Calculated properties

γ-BiB₃O₆, chlorine-on-oxygen substitution, Wyck. 4e, frac. coords 0.23 0.58 0.94, defect's lowest-energy growth limit
functional: r2SCAN with HSE06 band edges
remark: further charges may be stable
defect formation energy at the valence band maximum (q = +1): -0.76 eV
defect formation energy at the valence band maximum (q = 0): 3.12 eV

Zn₄Au₃Mg (Immm)
functional: r2SCAN meta-GGA
reflectivity at 450 nm: 72 %
reflectivity at 550 nm: 76 %
reflectivity at 633 nm: 81 %
reflectivity at 650 nm: 82 %

CuV2S4 (Fd-3m)
functional: r2SCAN meta-GGA
plasma energy ħω_p: 1.15 eV
Fermi-surface rms average of v_F: 1.33 ×10⁵ m/s
bulk resistivity × electron mean free path: 53.3 ×10⁻¹⁶ Ω m²
transport spin polarization: 99 %

KTlO (C2/m), +0.8% uniaxial strain along [100]
functional: DFT (PBEsol)
directional harmonic mean hole mass ⟨1/m_h*⟩⁻¹: 1.496 m0